DFT results

tetragonal Al₅As₂Sb₃ [I-4m2] by DFT-PBEsol → min. optical phonon freq. at Γ (imag. as negative) 52.70 cm-1
Ba4RhSbO8 [Cmmm] by r²SCAN + spin-orbit coupling (remark: The undoped crystal's own electrons and holes change the coefficient by 10 μV/K or more up to 10¹⁹ per cm³ at 600 K and up to 10²⁰ at 900 K, and the second set's often at heavier doping and lower temperature too. Those values, of which some even have their sign reversed, hang on the gap, and on giving electrons and holes the same relaxation time. r2SCAN usually makes a gap too narrow. HSE06 gives these bands a gap of 1.84 eV) → a-axis electrical conductivity per relaxation time σ/τ of the undoped material at 300 K 0.00045 ×10¹⁸ per Ω m s, a-axis electrical conductivity per relaxation time σ/τ of the undoped material at 600 K 0.15 ×10¹⁸ per Ω m s, a-axis electrical conductivity per relaxation time σ/τ of the undoped material at 900 K 1.3 ×10¹⁸ per Ω m s, relaxation-time-normalized electrical conductivity of the undoped crystal parallel to the b axis at 300 K 5.7e-05 ×10¹⁸ per Ω m s, relaxation-time-normalized electrical conductivity of the undoped crystal parallel to the b axis at 600 K 0.012 ×10¹⁸ per Ω m s, relaxation-time-normalized electrical conductivity of the undoped crystal parallel to the b axis at 900 K 0.067 ×10¹⁸ per Ω m s
orthorhombic CsZnScTe₂Se [Cmcm] by r²SCAN+rVV10 shifted to the HSE06 gap → refractive index in the long-wavelength limit 2.60, high-frequency dielectric constant 6.79, index of refraction n for 589 nm light 2.99, long-wavelength Δn 0.229, 589 nm birefringence 0.539, photon energy hν at the 1 per micron onset of direct absorption 1.86 eV
tetragonal Ti₂Cu₄Ni₂B [I4/mmm], using the Ti₂Rh₄Ni₂B cell parameters by BEEF-vdW → computed Eg 0.00 eV
monoclinic Ba₅SnTe₆ [C2/m], F-for-Te substitution, crystallographic position 8j, x/a = 0.24, y/b = 0.34, z/c = 0.74 by r²SCAN+rVV10 with HSE06 band edges → unpaired-spin count for q = +1 0.00, unpaired-spin count for q = 0 1, unpaired-spin count for q = -1 0.00
orthorhombic Hf₆Co₅Ni [Immm] by DFT-r2SCAN → ρλ product along the least favorable axis 20.2 ×10⁻¹⁶ Ω m², transport spin polarization 54 %
TaNbNi4Ir2 [Amm2] by DFT-r2SCAN → Fermi-level DOS including spin-orbit effects 0.31 per eV per atom, atomisation energy per atom including spin-orbit effects 6.07 eV/atom
Sc2AuSi [Amm2] by DFT-r2SCAN → small-sphere absorption in water over the 400–700 nm range 19 μm²/μm³, small-sphere absorption in water over the 700–1350 nm range 5.3 μm²/μm³
tetragonal MgCdSn₂Sb₄ [I-4] by rSCAN → computed Eg 0.29 eV
orthorhombic Na₃SrEu₂BiSb₂ [Amm2] by r²SCAN+rVV10 → mean net atomic charge of Na from Bader analysis 0.77 e, mean net atomic charge of Sr from Bader analysis 1.37 e, mean net atomic charge of Eu from Bader analysis 1.26 e, mean net atomic charge of Bi from Bader analysis -2.08 e, mean net atomic charge of Sb from Bader analysis -2.05 e
tetragonal CaAgBiF₆ [P4₂nm] by DFT-r2SCAN → DOS effective mass md* of the conduction band 5.7 m_e, NC (300 K) 3.4e+20 cm^-3, energy separation between the two lowest conduction bands 0.00 eV, effective mass of a hole (m*h) 12 m_e, m*_DOS,h 21 m_e, effective density of states at the valence band edge at 300 K 2.4e+21 cm^-3
orthorhombic La₂Ni₇P₄ [Pmn2₁] by DFT-r2SCAN → ωp 1.84 eV, Fermi-surface rms average of vF 1.91 ×10⁵ m/s, figure of merit ρ0λ 30.2 ×10⁻¹⁶ Ω m², minimum plasma energy ħω_p 1.32 eV, largest principal value of ωp 2.37 eV, ρλ product along the best axis 18.3 ×10⁻¹⁶ Ω m²
C28H24N6 [P-1] by r²SCAN+rVV10 shifted to the HSE06 gap → refractive index in the long-wavelength limit 1.85, high-frequency dielectric constant 3.43, index of refraction n for 589 nm light 1.92, long-wavelength Δn 0.477, 589 nm birefringence 0.567, Abbe number (νd) 16
Sr4Au3Bi [I4/mmm], neutral Au vacancy (8-fold site), 32-atom cell by OFR2 → density of states within about 0.4 eV of the Fermi energy 0.526 states/eV per atom
cubic CsPbBr₃ [Pm-3m] by WC (remark: doubtful: it includes the strain energy of another functional's geometry) → relative energy E_rel (reference: Pnma structure) 14.16 meV/atom
tetragonal CrIr₂Ni [I-4m2] by TASK → net magnetic moment μ 0.00 Bohr magnetons per atom
orthorhombic Y₃SbO₇ [Cmcm], Y 3d5/2 core level by DFT-HSE06 → binding energy with respect to the top of the valence band 153.54 eV
KNaSi2O5 [P21/c] by DFT-r2SCAN → mean K Bader volume 19.9 Å3, mean Na Bader volume 8.3 Å3, mean Si Bader volume 2.8 Å3, mean O Bader volume 17.6 Å3
orthorhombic MnIrPtAu [Pmmm] by OFR2 → net magnetic moment μ 0.00 Bohr magnetons per atom
Y2Co3Al9 [C2/c] by DFT-r2SCAN → mean Y Bader volume 15.1 Å3, mean Co Bader volume 27.1 Å3, mean Al Bader volume 11.8 Å3
orthorhombic SrNiAl₂ [Cmcm] by SCAN+rVV10 → density of states within about 0.2 eV of the Fermi energy 0.479 states/eV per atom
orthorhombic perovskite CaRuO₃, O 1s core level, reference: IrO2, in space group 136 by DFT-r2SCAN → Fermi-level-referenced binding energy (BE) 529.18 eV, core-electron binding energy shift (ΔCEBE) -0.82 eV, initial-state shift -1.05 eV, final-state contribution to the CLS 0.23 eV
forsterite (Mg₂SiO₄) [Pnma] by DFT-r2SCAN → elastic modulus c11 206 GPa, elastic modulus c12 73.4 GPa, elastic modulus c13 69.0 GPa, elastic modulus c22 240 GPa, elastic modulus c23 70.7 GPa, elastic modulus c33 334 GPa
monoclinic Si₁₄CP₁₂H₄ [Cm] by DFT-r2SCAN → computed direct band gap 1.44 eV